SrMgAl2Ge2 (strontium magnesium aluminum germanide) (No. 164); PET-OMAD-S (machine-learned potential); cell volume V (Z = 1): 125.5 Å³